Crystal, Symmetry, Theory, Remark, net magnetic moment [μB per formula unit]
L10 FePt, P4/mmm, DFT (PBEsol), -, 3.20
As2RuFeO6, R3m, DFT (PBEsol), doubtful; another spin order may be lower, 3.21
Sr3BiO3Br3, P31m, HSEsol, -, 0.00
Mn3Co3Sn2, P4mm, DFT (PBEsol), not the ground state, 10.77
TmFe2Si2, I4/mmm, DFT (PBE), -, 1.38
Ga4AlN5, P-4m2, r2SCAN+rVV10, -, 0.00
VPd2Pt, P4/mmm, revTPSS, other calculations of this phase find no net moment, 1.20
Li2CuMn3O8, R-3m, r2SCAN meta-GGA, another spin order may be lower, 10.00
Mn2Co3NiAu2N, Fmm2, r2SCAN+rVV10, another spin order may be lower, 12.91
Fe2OSe, I-4m2, DFT (PBE), not the ground state, 5.79
Ca3ZnN, Pm-3m, r2SCAN meta-GGA, -, 0.00
CdBe4Te5, I-4, r2SCAN meta-GGA, -, 0.00